Calculated properties

| compound | space group | case | method | remark | result |
|---|---|---|---|---|---|
| Li4Br2IClF4 | Amm2 | - | DFT-r2SCAN | doubtful | reciprocal of the direction-averaged inverse hole effective mass 1.057 m_0 |
| Pt2ScY | #11 | - | DFT-r2SCAN | - | absorptive part of the interband relative permittivity at 3 eV 7.9; absorptive part of the interband relative permittivity at 5 eV 12 |
| Cr3Si-type Nb3Si | - | - | DFT-r2SCAN | - | V_zz at the Nb nucleus 12.2 ×10²¹ V/m²; asymmetry parameter η of the Nb EFG tensor 0.00; magnitude of C_Q(Nb) 94.2 MHz; highest ν_NQR(Nb) 15.7 MHz; V_zz at the Si nucleus 0.00 ×10²¹ V/m² |
| scandium(III) selenide | #12 | scandium monovacancy, site 2d at 0 0.5 0.5, in the growth that favours it most | r2SCAN with HSE06 band edges | - | midgap formation energy 0.97 eV |